Crystal & Symmetry & Method & Result \\
\hline
M'-LuTaO₄ & P2/c & r2SCAN & unit cell volume (Z = 2) 143.5 Å³ \\
Nb2AlC & R-3m & PET-OMat-S (machine-learned potential) & conventional cell volume (hexagonal axes) 180.5 Å³; number of formula units Z 3; volume per atom 15.04 Å³ \\
Pt2Au & P-3m1 & MS0 & conventional cell volume (3 atoms) 46.00 Å³ \\
kamiokite (Fe₂Mo₃O₈) & - & rVV10 & unit-cell volume (26 atoms) 294.8 Å³ \\
Bi₂Sc₂Hf₃S₁₂ & R3 & r2SCAN+rVV10 & unit cell volume (hexagonal axes) 1300 Å³; number of atoms in the cell 57 \\
Ta₃NbIr₂Al₆ & P3m1 & PET-OMat-S (machine-learned potential) & cell volume (12 atoms) 186.7 Å³; volume per atom 15.56 Å³ \\
PtIn & C2/m & r2SCAN & unit cell volume 377.0 Å³; number of atoms in the cell 20 \\
Hf₃TiCN₃ & P4mm & PBE & unit-cell volume (Z = 1) 91.73 Å³ \\